rhombohedral InGa6P7 [No. 160] / vdW-DF2 (remark: doubtful: it includes the strain energy of another functional's geometry) / formation energy from the elements: -0.3 eV per atom
NdEr3S6 [P21/m], at 600 K / r²SCAN / upper cut-off frequency enclosing 50% of the integrated spectral thermal conductivity κ(ω) for 100 nm grains: 54 1/cm / upper cut-off frequency enclosing 90% of the integrated spectral thermal conductivity κ(ω) for 100 nm grains: 111 1/cm
trigonal La4Ni3Ir [No. 164] / r²SCAN / total magnetic moment per atom: 0.0 Bohr magnetons per atom
orthorhombic Ti6Fe5 [No. 71] / r²SCAN / real relative permittivity (n² − k²) at 633 nm: 15 / imaginary dielectric function ε2(633 nm): 33